{"formula": "monoclinic Al4N2PAs", "sg": "Cm", "xc": "r²SCAN", "unit cell volume [Å³]": 247.9, "number of formula units Z": 2}
{"formula": "orthorhombic TaCoNiAl5", "sg": "Pmm2", "xc": "MACE-MPA-0 (machine-learned potential)", "unit cell volume [Å³]": 111.5, "number of atoms in the cell": 8}
{"formula": "triclinic Nb3Ag5", "sg": "P-1", "xc": "r²SCAN", "unit cell volume (Z = 10) [Å³]": 1405, "volume per atom [Å³]": 17.56}
{"formula": "orthorhombic Co2NiCuIn4", "sg": "Pmm2", "xc": "HSE", "remark": "doubtful", "unit cell volume (Z = 1) [Å³]": 130.8, "volume per atom [Å³]": 16.35}
{"formula": "tetragonal Ca3EuBi2O", "sg": "I4mm", "xc": "r2SCAN+rVV10", "unit cell volume (Z = 2) [Å³]": 374.9}
{"formula": "tetragonal MgRu2B2", "sg": "P4/mbm", "xc": "GGA-PBEsol", "unit cell volume (10 atoms) [Å³]": 104.7, "volume per atom [Å³]": 10.47}
{"formula": "Cs4Al4Si19", "sg": "R3c", "xc": "LAK", "unit cell volume (hexagonal axes) [Å³]": 3668, "number of atoms in the cell": 162, "volume per atom [Å³]": 22.64}
{"formula": "cubic Ba2MgIrO6", "sg": "Fm-3m", "xc": "GGA-PBE", "remark": "not the ground state", "unit cell volume [Å³]": 546.5, "number of formula units Z": 4}
{"formula": "monoclinic lead(II) selenate", "xc": "HSE", "unit cell volume [Å³]": 370.1, "number of atoms in the cell": 24}
{"formula": "CoSi35C36", "sg": "P3m1", "xc": "r²SCAN", "unit cell volume [Å³]": 745.2, "number of formula units Z": 1, "volume per atom [Å³]": 10.35}
{"formula": "calcite-type aluminium orthoborate", "sg": "R-3c", "xc": "r²SCAN", "unit cell volume (hexagonal axes, 30 atoms) [Å³]": 237.1}
{"formula": "rhombohedral Mg3Mn2O5", "sg": "R-3m", "xc": "r2SCAN+U", "unit cell volume (hexagonal axes) [Å³]": 299.1, "number of formula units Z": 3, "volume per atom [Å³]": 9.970}
{"formula": "orthorhombic Ti3VCN", "sg": "Imm2", "xc": "GGA-PBEsol", "unit cell volume (Z = 2) [Å³]": 146.5, "volume per atom [Å³]": 12.21}
{"formula": "tetragonal CeIrSi3", "sg": "I4mm", "xc": "GGA-PBE", "unit cell volume (Z = 2) [Å³]": 176.4}
{"formula": "Na2UF6", "sg": "P321", "xc": "r2SCAN+U", "unit cell volume (9 atoms) [Å³]": 114.2, "volume per atom [Å³]": 12.69}
{"formula": "rhombohedral MgCdSeTe", "sg": "R3m", "xc": "WC", "unit cell volume (hexagonal axes) [Å³]": 361.3, "number of atoms in the cell": 12, "volume per atom [Å³]": 30.11}
{"formula": "orthorhombic SnGe9", "sg": "Imm2", "xc": "DFT-LDA", "unit cell volume [Å³]": 478.3, "number of formula units Z": 2}
{"formula": "rhombohedral CsScO2", "sg": "R-3m", "xc": "SG4", "unit cell volume (hexagonal axes) [Å³]": 189.5, "number of formula units Z": 3}
{"formula": "monoclinic Nd3As4Se3", "sg": "Pm", "xc": "r2SCAN+rVV10", "unit cell volume (Z = 1) [Å³]": 237.1, "volume per atom [Å³]": 23.71}
{"formula": "monoclinic Sc2AlN3", "sg": "C2/m", "xc": "GGA-PBEsol", "unit cell volume [Å³]": 246.5, "number of atoms in the cell": 24}
{"formula": "AuSnBO4", "sg": "P1", "xc": "r2SCAN+rVV10", "unit cell volume [Å³]": 920.1, "number of atoms in the cell": 77}
{"formula": "monoclinic scandium pyrosilicate", "sg": "P21/m", "xc": "MACE-MPA-0+D3(BJ) (machine-learned potential)", "unit cell volume [Å³]": 249.6, "number of formula units Z": 2}
{"formula": "orthorhombic TiPt", "sg": "Cmcm", "xc": "PET-OMat-S (machine-learned potential)", "unit cell volume (Z = 4) [Å³]": 128.0, "volume per atom [Å³]": 15.99}
{"formula": "wurtzite indium monoarsenide", "sg": "P63mc", "xc": "PET-MAD-S 1.6 (machine-learned potential)", "unit cell volume [Å³]": 113.7, "number of formula units Z": 2, "volume per atom [Å³]": 28.41}
{"formula": "tetragonal V3PdCu", "sg": "I4mm", "xc": "PET-OMat-S (machine-learned potential)", "unit cell volume [Å³]": 134.8, "number of atoms in the cell": 10, "volume per atom [Å³]": 13.48}
{"formula": "cadmoselite (cadmium(II) selenide)", "xc": "optB86b-vdW", "unit cell volume (Z = 2) [Å³]": 116.3}
{"formula": "orthorhombic YSc2InN4", "sg": "Pmm2", "xc": "SevenNet-0 (machine-learned potential)", "unit cell volume (8 atoms) [Å³]": 102.0}
{"formula": "tetragonal Ca2ZnCdO4", "sg": "P-42m", "xc": "vdW-DF2", "unit cell volume [Å³]": 135.1, "number of formula units Z": 1, "volume per atom [Å³]": 16.88}
{"formula": "CsLi2Cl3", "sg": "Cmcm", "xc": "MACE-MPA-0+D3(BJ) (machine-learned potential)", "unit cell volume (Z = 4) [Å³]": 631.8}
{"formula": "orthorhombic Sc2SeSBr2", "sg": "Pmm2", "xc": "r2SCAN+rVV10", "unit cell volume (6 atoms) [Å³]": 155.6}
{"formula": "2H-tungsten sulfide selenide", "xc": "r2SCAN+D4", "unit cell volume [Å³]": 116.6, "number of atoms in the cell": 6, "volume per atom [Å³]": 19.43}
{"formula": "TiTaC2", "sg": "P4/mmm", "xc": "DFT-LDA", "unit cell volume [Å³]": 41.03, "number of atoms in the cell": 4}